Computed values

| Compound | Space group | System | Method | Lowest q = 0 optical phonon frequency ν_opt (minus sign if imaginary) [cm-1] |
|---|---|---|---|---|
| rubidium lithium bismuth antimonide Rb₄Li₂BiSb | Amm2 | +3% strain along the [001] axis, no transverse cell relaxation | HSE06 | 40.23 |
| Al₂B₆N₅P₃ | P3m1 | (0001) biaxial strain, ε = -4.5% | r2SCAN | 77.46 |